First-principles data

* Na4Ga3Ge3O12Cl [P-43n]: DFT-r2SCAN conduction-band Fröhlich electron–phonon coupling constant 2.56, electron polaron binding energy 134 meV, effective mass of the electron polaron 0.76 m₀, averaged LO-phonon energy E_LO 51 meV
* Ba2As2TeO9 [P-1]: DFT-r2SCAN conduction-band Fröhlich electron–phonon coupling constant 6.59, averaged LO-phonon energy E_LO 45 meV
* BaLaCuTe2Se [Cmcm]: r2SCAN+rVV10 and r2SCAN conduction-band Fröhlich electron–phonon coupling constant 1.25, electron polaron binding energy 24 meV, effective mass of the electron polaron 0.67 m₀, valence-band Fröhlich constant 1.31, hole polaron stabilization energy 25 meV, polaronic hole mass 0.70 m₀
* CsTbS2 [P63/mmc]: r2SCAN+rVV10 and r2SCAN conduction-band Fröhlich electron–phonon coupling constant 1.84, electron polaron binding energy 63 meV, effective mass of the electron polaron 0.72 m₀
* Ba4Zr3O10 [I4/mmm]: DFT-r2SCAN conduction-band Fröhlich electron–phonon coupling constant 2.59, electron polaron binding energy 176 meV, effective mass of the electron polaron 1.3 m₀, averaged LO-phonon energy E_LO 66 meV
* LaScGe2O7 [C2]: DFT-r2SCAN conduction-band Fröhlich electron–phonon coupling constant 2.18, electron polaron binding energy 141 meV, effective mass of the electron polaron 0.78 m₀, averaged LO-phonon energy E_LO 63 meV
* BaSnGeO5 [C2/c]: DFT-r2SCAN conduction-band Fröhlich electron–phonon coupling constant 1.94, electron polaron binding energy 104 meV, effective mass of the electron polaron 0.51 m₀, valence-band Fröhlich constant 6.06, averaged LO-phonon energy E_LO 52 meV
* ZnBe3O4 [I-42m]: DFT-r2SCAN conduction-band Fröhlich electron–phonon coupling constant 1.40, electron polaron binding energy 154 meV, effective mass of the electron polaron 0.59 m₀, valence-band Fröhlich constant 2.79, hole polaron stabilization energy 313 meV, polaronic hole mass 3.1 m₀
* CaAuO2 [C2/m]: DFT-r2SCAN conduction-band Fröhlich electron–phonon coupling constant 1.18, electron polaron binding energy 48 meV, effective mass of the electron polaron 0.53 m₀, valence-band Fröhlich constant 1.57, hole polaron stabilization energy 63 meV, polaronic hole mass 1.0 m₀
* NaBa4CuO4(CO3)2 [I-42m]: DFT-r2SCAN conduction-band Fröhlich electron–phonon coupling constant 5.77, valence-band Fröhlich constant 7.63, averaged LO-phonon energy E_LO 36 meV
* SI2O6 [C2/c]: r2SCAN+rVV10 and r2SCAN conduction-band Fröhlich electron–phonon coupling constant 2.89, electron polaron binding energy 138 meV, effective mass of the electron polaron 1.6 m₀, averaged LO-phonon energy E_LO 48 meV
* KSr(CO3)F [P-6m2]: DFT-r2SCAN conduction-band Fröhlich electron–phonon coupling constant 6.05, valence-band Fröhlich constant 12.8, averaged LO-phonon energy E_LO 33 meV